DFT results

compound	symmetry	system	functional	result	experimental value
TiW4Si3C8	No. 156	-	PBEsol+DMFT	Sommerfeld coefficient 16.94 mJ/(mol K²)	-
Ag-Zn-Ga compound Ag5Zn2Ga12	No. 12	-	r²SCAN	E above hull 133 meV per atom; cohesive energy 2.59 eV atom⁻¹; electronic DOS g(E_F) 0.28 per eV per atom; bare linear specific-heat coefficient γ_b 12.3 mJ/(mol K²); volumetric mass density 7.10 g/cm³	-
Ag2VO2(AsO4)	No. 2	-	r²SCAN	vibrational entropy S_vib at T = 50 K 43 J/(mol K); vibrational entropy S_vib at T = 100 K 96 J/(mol K); vibrational entropy S_vib at T = 200 K 185 J/(mol K); vibrational entropy S_vib at T = 298 K 255 J/(mol K); vibrational entropy S_vib at T = 600 K 403 J/(mol K); vibrational entropy S_vib at T = 1000 K 524 J/(mol K)	-
Mg-Cu-Au compound Mg3CuAu12	No. 123	-	r²SCAN	E above hull 20 meV per atom; cohesive energy 3.43 eV atom⁻¹; electronic DOS g(E_F) 0.31 per eV per atom; bare linear specific-heat coefficient γ_b 11.7 mJ/(mol K²); volumetric mass density 15.27 g/cm³; formation energy with SOC -0.308 eV atom⁻¹	-
Ti4As4TeSe3	No. 5	-	PBEsol+DMFT	Sommerfeld coefficient 4.37 mJ/(mol K²)	-
calcium iridium germanide (CaIr4Ge2)	No. 136	-	r²SCAN	E above hull 43 meV per atom; cohesive energy 5.96 eV atom⁻¹; electronic DOS g(E_F) 0.36 per eV per atom; bare linear specific-heat coefficient γ_b 6.02 mJ/(mol K²); volumetric mass density 13.7 g/cm³; formation energy with SOC -0.471 eV atom⁻¹	-
thallium copper hafnium sulfide (TlCuHfS3)	No. 63	-	r²SCAN	vibrational entropy S_vib at T = 50 K 43.2 J/(mol K); vibrational entropy S_vib at T = 100 K 93.6 J/(mol K); vibrational entropy S_vib at T = 200 K 171.6 J/(mol K); vibrational entropy S_vib at T = 298 K 225.0 J/(mol K); vibrational entropy S_vib at T = 600 K 325.8 J/(mol K); vibrational entropy S_vib at T = 1000 K 401.4 J/(mol K)	-
Y-Mg-Pt compound Y2Mg3Pt4	No. 14	-	r²SCAN	E above hull 26 meV per atom; cohesive energy 5.04 eV atom⁻¹; electronic DOS g(E_F) 0.37 per eV per atom; bare linear specific-heat coefficient γ_b 7.83 mJ/(mol K²); volumetric mass density 9.76 g/cm³; formation energy with SOC -0.987 eV atom⁻¹	-
BaAs2Bi	No. 12	-	GGA-PBEsol	minimum optical phonon frequency ω_min at the Γ point (imaginary modes negative) 26.70 cm^-1; mean coefficient of linear thermal expansion at room temperature 15.79 10⁻⁶/K; mean Gruneisen parameter ⟨γ⟩ (300 K) 1.157; C_p at room temperature 98.88 J/(mol K); 298.15 K entropy 190.56 J/(mol K)	-
Sr2CrO3Cl	No. 129	-	harmonic phonons (r2SCAN+U, with PBEsol+U's Born charges)	r2SCAN+U top-to-bottom frequency ratio of the first phonon gap (1 if gapless) 1.07; vibrational zero-point energy at the r2SCAN+U level 51.1 meV per atom; vibrational entropy at 298 K (r2SCAN+U) 172.2 J/(mol K); vibrational heat capacity C_v at 298 K from r2SCAN+U harmonic phonons 147.0 J/(mol K)	-
Hf6NiGa2	P-62m	-1.5% uniaxial strain along [0001], other dimensions held	PBEsol+DMFT	Sommerfeld coefficient 22.950 mJ/(mol K²)	-
FePd3Pt12	P4/mmm	-	r²SCAN	E above hull 3 meV per atom; cohesive energy 5.43 eV atom⁻¹; electronic DOS g(E_F) 1.23 per eV per atom; bare linear specific-heat coefficient γ_b 46.2 mJ/(mol K²); volumetric mass density 18.73 g/cm³; formation energy with SOC -0.102 eV atom⁻¹	-
Fe3GeTe2	No. 194	-	PBEsol+DMFT	Sommerfeld coefficient 112.56 mJ/(mol K²)	-
Rh-Ni compound Rh2Ni3	No. 71	ε_biax = -0.5% in the (100) plane	PBEsol+DMFT	Sommerfeld coefficient 36.050 mJ/(mol K²)	-
BaMn3(PO4)3	No. 74	-	r2SCAN+U	vibrational entropy S_vib at T = 50 K 23 J/(mol K); vibrational entropy S_vib at T = 100 K 86 J/(mol K); vibrational entropy S_vib at T = 200 K 224 J/(mol K); vibrational entropy S_vib at T = 298 K 340 J/(mol K); vibrational entropy S_vib at T = 600 K 602 J/(mol K); vibrational entropy S_vib at T = 1000 K 825 J/(mol K)	-
TiRu3O8	Immm	-	r²SCAN	vibrational entropy S_vib at T = 50 K 7 J/(mol K); vibrational entropy S_vib at T = 100 K 35 J/(mol K); vibrational entropy S_vib at T = 200 K 115 J/(mol K); vibrational entropy S_vib at T = 298 K 193 J/(mol K); vibrational entropy S_vib at T = 600 K 368 J/(mol K); vibrational entropy S_vib at T = 1000 K 514 J/(mol K)	-
barium yttrium copper telluride (BaYCuTe3)	No. 63	-	r2SCAN+rVV10, harmonic	ratio of upper to lower edge energy of the lowest-energy phonon gap with the r2SCAN meta-GGA (taken as 1 if gapless) 1; r2SCAN ZPE 19.1 meV per atom; entropy of lattice vibrations at 298 K at the r2SCAN level 270.0 J/(mol K)	-
zinc ruthenium oxide (ZnRuO4)	No. 13	-	r²SCAN	heat capacity C_v at 50 K 15.0 J/(mol K); heat capacity C_v at 100 K 45.6 J/(mol K); heat capacity C_v at 200 K 90.0 J/(mol K); heat capacity C_v at 298 K 114.0 J/(mol K); heat capacity C_v at 600 K 138.6 J/(mol K); heat capacity C_v at 1000 K 145.2 J/(mol K)	-
NbSe2	R-3m	-	PBEsol+DMFT	Sommerfeld coefficient 5.520 mJ/(mol K²)	NbSe2 (P63/mmc): Sommerfeld coefficient 20.49 mJ/(mol K²)
Sr-Ag-In compound Sr2Ag4In5	No. 69	-	r²SCAN	E above hull 83 meV per atom; cohesive energy 2.74 eV atom⁻¹; electronic DOS g(E_F) 0.36 per eV per atom; bare linear specific-heat coefficient γ_b 9.2 mJ/(mol K²); volumetric mass density 6.99 g/cm³	-
HfNi9Ga2	P4/mmm	-	r²SCAN	E above hull 4 meV per atom; cohesive energy 4.84 eV atom⁻¹; electronic DOS g(E_F) 0.60 per eV per atom; bare linear specific-heat coefficient γ_b 16.9 mJ/(mol K²); volumetric mass density 10.12 g/cm³; formation energy with SOC -0.349 eV atom⁻¹	-
strontium magnesium chromium nitride (SrMg2CrN4)	No. 31	-	r²SCAN	heat capacity C_v at 50 K 19.2 J/(mol K); heat capacity C_v at 100 K 53.6 J/(mol K); heat capacity C_v at 200 K 112.0 J/(mol K); heat capacity C_v at 298 K 144.8 J/(mol K); heat capacity C_v at 600 K 181.6 J/(mol K); heat capacity C_v at 1000 K 192.8 J/(mol K)	-
gadolinium lutetium arsenide (GdLuAs2)	No. 166	-	r²SCAN	E above hull 4 meV per atom; cohesive energy 5.24 eV atom⁻¹; electronic DOS g(E_F) 0.07 per eV per atom; bare linear specific-heat coefficient γ_b 0.68 mJ/(mol K²); volumetric mass density 8.28 g/cm³	-
calcium magnesium iridium oxide (Ca2MgIrO6)	No. 14	-	r2SCAN, quasi-harmonic to first order, at constant pressure, with the electrons' part, if any	constant-pressure heat capacity C_p at room temperature computed with the r2SCAN functional 196 J/(mol K)	-